Simulation summary

Q: What does r2SCAN give for hexagonal ScTi2B2N2 (space group P-6m2, #187)?
A: The cell volume (Z = 2) is 133.8 Å³.

Task: estimate the PET-OMAD-S (machine-learned potential) result for trigonal Al3PAsSb (space group P3m1, #156).
Answer: unit cell volume (6 atoms) 143.5 Å³

Task: estimate the PBEsol result for monoclinic Hf2ZnSi (space group P21/m, #11).
Answer: unit-cell volume (8 atoms) 138.6 Å³

Task: estimate the r2SCAN result for MgCdTe2 (space group P2/m).
Answer: unit cell volume 281.8 Å³ and number of formula units Z 2

Q: What does r2SCAN give for tetragonal FeCo3P2 (space group P4mm, #99)?
A: The unit cell volume (Z = 1) is 65.94 Å³.

Q: What does r2SCAN give for calcium ferrite-type MgAl2O4 (space group Pnma, #62)?
A: The volume of the unit cell is 239.4 Å³ and the number of formula units Z is 4.

Task: estimate the MS1 result for BaN2 (space group C2/c).
Answer: volume of the conventional unit cell (Z = 4) 224.4 Å³ and volume per atom 18.70 Å³

Task: estimate the r2SCAN result for orthorhombic Ca3IrCu (space group Pmmn, #59).
Answer: conventional cell volume (Z = 2) 249.8 Å³ and volume per atom 24.98 Å³

Q: What does MACE-MPA-0 (machine-learned potential) give for hexagonal Hf4Si2AsS (space group P-6m2, #187)?
A: The unit-cell volume (Z = 1) is 151.8 Å³.

Task: estimate the vdW-DF2 result for hexagonal HgTe (space group P6422, #181).
Answer: cell volume V (Z = 3) 222.7 Å³

Task: estimate the SCAN result for K2BeO2 (space group I4/mmm).
Answer: conventional cell volume (10 atoms) 179.5 Å³

Task: estimate the PET-OMAD-S (machine-learned potential) result for tetragonal CaZnW2O8 (space group I-4, #82).
Answer: unit cell volume 282.0 Å³ and number of atoms in the cell 24

Q: What does PBEsol give for orthorhombic Sc2Mn2Ni3Rh (space group Fmmm, #69)?
A: The unit cell volume is 437.0 Å³ and the number of atoms in the cell is 32.

Q: What does PET-OMAD-S (machine-learned potential) give for tetragonal Ti2TaNbRu2Al10 (space group I4/mmm, #139)?
A: The volume of the conventional unit cell is 482.8 Å³ and the number of formula units Z is 2.

Task: estimate the PBEsol result for Au9In2Sn (space group P-3m1).
Answer: volume of the unit cell 219.0 Å³ and number of formula units Z 1

Q: What does PBE give for tetragonal RuNiSi4 (space group P4/mmm, #123)?
A: The volume of the unit cell (6 atoms) is 85.72 Å³.

Q: What does optB88-vdW give for tetragonal CsAuBr2 (space group P4/nmm, #129)?
A: The unit cell volume is 277.8 Å³ and the number of atoms in the cell is 8.

Task: estimate the r2SCAN result for YGaAl6O12 (space group P1).
Answer: cell volume (Z = 1) 206.7 Å³ and volume per atom 10.33 Å³

Q: What does r²SCAN+rVV10 give for tetragonal Cu2ZnSiSe4 (space group I-42m, #121)?
A: The unit cell volume (Z = 2) is 333.4 Å³.

Task: estimate the PBEsol result for tetragonal ZnAgSb (space group P4/nmm, #129).
Answer: volume of the unit cell (6 atoms) 118.7 Å³ and volume per atom 19.78 Å³

Q: What does MS-B86bl give for tetragonal Ti3BC3 (space group P4/mmm, #123)?
A: The unit-cell volume is 70.03 Å³ and the number of formula units Z is 1.

Task: estimate the SevenNet-0 (machine-learned potential) result for hexagonal CaFI (space group P63/mmc, #194).
Answer: volume of the unit cell (6 atoms) 228.0 Å³

Task: estimate the PBEsol result for sphalerite ZnSe.
Answer: cell volume V 179.3 Å³ and number of formula units Z 4

Task: estimate the PET-MAD-S 1.6+D3(BJ) (machine-learned potential) result for Mg2PN3 (space group Cmc21).
Answer: conventional cell volume 255.4 Å³ and number of formula units Z 4

Q: What does SevenNet-0 (machine-learned potential) give for monoclinic BaSiN2O8 (space group C2/m, #12)?
A: The unit cell volume (24 atoms) is 275.5 Å³.

Task: estimate the r2SCAN result for tetragonal Fe31Pd32Cu (space group I4/mmm, #139).
Answer: volume of the conventional unit cell (Z = 2) 1754 Å³

Q: What does r2SCAN give for tetragonal Sc2Rh5GeSi2 (space group P4/mbm, #127)?
A: The volume of the unit cell is 299.6 Å³ and the number of formula units Z is 2.

Q: What does r2SCAN give for Nb14AlSn (space group P4/mmm)?
A: The volume of the unit cell is 290.1 Å³ and the number of atoms in the cell is 16.

Task: estimate the MACE-MPA-0 (machine-learned potential) result for cubic Nb3Mo (space group Fm-3m, #225).
Answer: volume of the conventional unit cell (16 atoms) 280.4 Å³ and volume per atom 17.53 Å³

Q: What does PBE give for SrAlSi (space group P-6m2)?
A: The unit-cell volume is 74.82 Å³ and the number of formula units Z is 1.

Q: What does r2SCAN give for orthorhombic RbBa2BiO5 (space group Immm, #71)?
A: The unit cell volume (18 atoms) is 343.3 Å³.

Task: estimate the PBE result for Cs2AgBiCl6 double perovskite.
Answer: unit cell volume 1312 Å³, number of formula units Z 4 and volume per atom 32.81 Å³